DFT results

Task: estimate the PBE result for Co₂Ni₂Cu₃Pd (Pmm2, orthorhombic).
Answer: volume of the unit cell (8 atoms) 95.16 Å³

Q: What does PW91 give for ordered In₀.₄Ga₀.₆P (R3m, rhombohedral)?
A: The volume of the unit cell (hexagonal axes) is 702.6 Å³ and the number of atoms in the cell is 30.

Q: What does PBE give for TiVO4 (Pmc21)?
A: The volume of the unit cell (12 atoms) is 198.0 Å³.

Task: estimate the vdW-DF result for Ta₂RuCN₂ (Pm, monoclinic).
Answer: volume of the unit cell (6 atoms) 72.71 Å³

Q: What does r2SCAN give for KCo₂S₂ (I4/mmm, tetragonal)?
A: The volume of the unit cell is 184.4 Å³ and the number of formula units Z is 2.

Task: estimate the rev-vdW-DF2 result for WTeCl₄ (P1̄, triclinic).
Answer: volume of the unit cell (Z = 2) 331.3 Å³ and volume per atom 27.61 Å³

Q: What does r2SCAN give for IrRu₇ (Fm3̄m, cubic)?
A: The volume of the unit cell is 437.8 Å³ and the number of atoms in the cell is 32.

Task: estimate the r2SCAN result for LuPd₅As (P4/mmm, tetragonal).
Answer: volume of the unit cell 115.9 Å³ and number of formula units Z 1

Task: estimate the PBEsol result for Ga₅YN₆ (Cm, monoclinic).
Answer: volume of the unit cell (Z = 2) 296.2 Å³

Q: What does r2SCAN give for V₂MoMnB₄ (Pmm2, orthorhombic)?
A: The volume of the unit cell (Z = 1) is 74.00 Å³ and the volume per atom is 9.250 Å³.

Task: estimate the r2SCAN+rVV10 result for In₂₄GeBi₂₂Te (P4mm, tetragonal).
Answer: volume of the unit cell 1454 Å³ and number of formula units Z 1

Q: What does PET-OMat-S (machine-learned potential) give for Ce₂O₂S (P3̄m1, trigonal)?
A: The volume of the unit cell is 92.05 Å³ and the number of atoms in the cell is 5.

Task: estimate the PET-OMat-S (machine-learned potential) result for Al₇N₂P₃As₂ (Imm2, orthorhombic).
Answer: volume of the unit cell 502.0 Å³ and number of formula units Z 2

Task: estimate the r2SCAN result for CdSrMgMoO₆ (F4̄3m, cubic).
Answer: volume of the unit cell 478.3 Å³ and number of atoms in the cell 40

Q: What does revPBE give for FeB-type ZrSi?
A: The volume of the unit cell (Z = 4) is 143.8 Å³.

Task: estimate the r2SCAN+U result for CaMn2O4 (P21/c).
Answer: volume of the unit cell 173.2 Å³ and number of atoms in the cell 14